First-principles data

* CsS₃ (P1̄, #2): r²SCAN+rVV10 energy above hull 22 meV/atom, cohesive energy 3.17 eV/atom, density 3.02 g/cm³ [observed: density = 3.076 g/cm³ (triclinic)]
* CoRuP (P4/nmm, #129): DFT (r2SCAN) formation energy -0.35 eV per atom
* SrRhNiBiSb (P4/nmm), +4.5% shear strain between [100] and [001]: PBEsol+DMFT largest lasting moment of a d shell in the paramagnet 0.117 μB, largest instantaneous moment of a d shell 1.132 μB, mass enhancement of the quasiparticles 1.169
* Mg4HgSe5 (R3m): GW (G0W0@r²SCAN) calculated band gap 2.02 eV
* Y₈Ge₃CTe₄ (R3̄m, #166): r²SCAN+rVV10 resistivity times mean free path along worst axis 220 ×10⁻¹⁶ Ω m²
* LiTiF₅ (C2/c, #15), substitutional sulfur impurity at the fluorine site, Wyckoff 4e, x = 0, y = 0.93, z = 0.25: r²SCAN with HSE06 band edges (remark: further charges may be stable) transition level above valence band (0/-1) 4.29 eV, transition level below conduction band (0/-1) 2.08 eV
* Li₂Sc₂ZrSe₆ (C2/m, #12): DFT (r2SCAN) nearest neighbours (Zr–Se) 2.69 Å, nearest neighbours (Sc–Se) 2.70 Å, nearest neighbours (Li–Se) 2.77 Å
* BaAg₂SiO₃Se (Cmm2, #35), -2% (100) biaxial strain: MS-B86bl calculated smallest direct gap 0.753 eV
* BaSm₂ZnO₅ (Pnma, #62): HSEsol static dielectric constant 21.3 [observed: static permittivity = 18.5 (ceramic, microwave frequency (GHz))]
* Sc₄Ru₃Ir (I4/mmm, #139), Mössbauer signal from 193Ir nuclei: DFT (r2SCAN) isomer shift against Ir metal (Ir) 1.36 mm/s
* cubic SiGe(110) covered by cubic BeS(110): r²SCAN+rVV10 with HSE06 band edges valence offset (film less substrate) -2.23 eV, conduction offset (film less substrate) 0.84 eV
* LiBaGaAs₂ (C2/m, #12): DFT (r2SCAN) energy above hull 0.0 meV/atom, cohesive energy 3.39 eV/atom, density 5.00 g/cm³
* ZnSn₃O₄ (Pmm2, #25): rVV10 bulk modulus 32 GPa
* SrSi on Si(111), with segregated F: r²SCAN with HSE06 band edges (remark: this method failed its lab check) electron barrier 0.68 eV, hole barrier 0.44 eV
* Si₁₋ₓGeₓ (x = 0.9375)/Hg₀.₀₆₂₅Zn₀.₉₃₇₅S₀.₀₆₂₅Se₀.₉₃₇₅ heterostructure, (110) orientation, at the in-plane lattice constant of Ge: HSE06 with spin–orbit coupling hole barrier from the first layer into the second 1.378 eV, calculated first layer's gap 0.740 eV, calculated second layer's gap 2.107 eV
* Mg₂HgTe₃ (P3₁, #144), temperature: 900, bands: hse06, carriers: holes, doping: 19: AMSET without the carriers' screening of phonons (r²SCAN's bands fitted to HSE06's, with spin-orbit coupling) Seebeck coefficient with 10¹⁹ holes per cm³ at 900 K by AMSET 462 μV/K, peak power factor with holes at 900 K by AMSET 7.9 μW/(cm K²), peak power factor with holes at 900 K by AMSET along the best axis 9.0 μW/(cm K²), ratio of the best axis's peak power factor with holes at 900 K by AMSET to the worst axis's at that doping 1.2, peak figure of merit with holes at 900 K for an assumed lattice 0.55